First-principles data

r2SCAN with HSE06 band edges gives a Ge-on-Y antisite in pyrochlore Y2Ge2O7 [Fd-3m, cubic] a transition level (−1/+1) above Ev of 3.38 eV and a transition level (−1/+1) below Ec of 1.81 eV. DFT-HSE06 gives Sn vacancy in rutile SnO2 [P42/mnm] (remark: v_Sn(-4) may not be converged; v_Sn can rearrange into a lower defect) a transition level (−4/−3) above Ev of 2.45 eV and a transition level (−4/−3) below Ec of 0.39 eV. DFT-HSE06 predicts that a pair made of P on a lattice site and a C interstitial in diamond cubic Si has a donor level (0/+1) above Ev of 0.26 eV, a donor level (0/+1) below Ec of 0.88 eV, an acceptor level (−1/0) above Ev of 0.71 eV and an acceptor level (−1/0) below Ec of 0.43 eV. DFT-HSE06 gives a S-on-Ge antisite in GeSb4S7 [P21/m, monoclinic] (remark: further charges may be stable) a transition level (0/+2) above Ev of 0.35 eV and a transition level (0/+2) below Ec of 1.28 eV. DFT-HSE06 gives O-site Cl in C6H7BrO3 [P212121, orthorhombic] a donor level (0/+1) above Ev of 1.26 eV, a donor level (0/+1) below Ec of 4.11 eV, an acceptor level (−1/0) above Ev of 2.37 eV and an acceptor level (−1/0) below Ec of 3.00 eV. PBE0 predicts that a pair made of B-site C and a N-on-B antisite in h-BN (remark: some electrons of C_B–N_B(-2) may be the host's own) has a double acceptor level (−2/−1) above Ev of 5.24 eV. r2SCAN with HSE06 band edges predicts that O-site N in Sn2ZnO5 [Cmcm, orthorhombic] (4c lattice site at (0, 0.78, 0.25) in reduced coordinates) has a donor level (0/+1) above Ev of 0.30 eV, a donor level (0/+1) below Ec of 2.44 eV, an acceptor level (−1/0) above Ev of 1.21 eV and an acceptor level (−1/0) below Ec of 1.53 eV. DD-RSH-CAM predicts that an O-on-Cl antisite in SrSn2Cl6·5H2O [C2/c, monoclinic] (site (0.14, 0.17, 0.96), multiplicity 8, Wyckoff letter f) has a transition level (−1/+1) above Ev of 2.40 eV and a transition level (−1/+1) below Ec of 3.76 eV. DFT-HSE06 gives an O vacancy in monoclinic TaRbO3 [C2/m, monoclinic] (lattice site 4i, frac. coords [0.12, 0, 0.45]) a double donor level (+1/+2) above Ev of 3.84 eV, a double donor level (+1/+2) below Ec of 1.30 eV, a donor level (0/+1) above Ev of 4.11 eV and a donor level (0/+1) below Ec of 1.02 eV. r2SCAN with HSE06 band edges predicts that a H interstitial in zinc-blende GaP [F-43m, cubic] has a transition level (−1/+1) above Ev of 1.28 eV and a transition level (−1/+1) below Ec of 0.98 eV. DD-RSH-CAM predicts that a Ge vacancy in RhGeTe [Pbca, orthorhombic] has an acceptor level (−1/0) above Ev of 0.45 eV, an acceptor level (−1/0) below Ec of 0.05 eV, a double acceptor level (−2/−1) above Ev of 0.49 eV and a double acceptor level (−2/−1) below Ec of 0.01 eV. DFT-HSE06 gives O-site C in alpha-GaAgO2 [R-3m, rhombohedral] (remark: further charges may be stable) a transition level (+3/+4) above Ev of 0.11 eV, a transition level (+3/+4) below Ec of 1.91 eV, a triple donor level (+2/+3) above Ev of 0.52 eV, a triple donor level (+2/+3) below Ec of 1.50 eV, a transition level (0/+2) above Ev of 1.02 eV and a transition level (0/+2) below Ec of 1.00 eV. DFT-HSE06 gives Li on Sr's site in Ba2SrTeO6 [R-3] a donor level (0/+1) above Ev of 0.66 eV, a donor level (0/+1) below Ec of 4.61 eV, an acceptor level (−1/0) above Ev of 0.67 eV and an acceptor level (−1/0) below Ec of 4.61 eV. r2SCAN with HSE06 band edges predicts that Pb vacancy in Pb2O3 [P21/c] (site 4e at 0.39 0.74 0.85) (remark: further charges may be stable; From another starting structure this defect rearranged the whole cell, so a lower form exists, its energies are upper limits, and its levels may be wrong) has a transition level (−2/0) above Ev of 0.80 eV and a transition level (−2/0) below Ec of 1.20 eV. DD-RSH-CAM gives Sr-site Li in delta-SrSiO3 (lattice site 2i, frac. coords [0.41, 0.77, 0.35]) (remark: further charges may be stable) an acceptor level (−1/0) above Ev of 2.41 eV and an acceptor level (−1/0) below Ec of 6.15 eV. DD-RSH-CAM predicts that Sr-site Li in NASICON-type SrZr4P6O24 (remark: further charges may be stable) has an acceptor level (−1/0) above Ev of 2.31 eV and an acceptor level (−1/0) below Ec of 6.73 eV.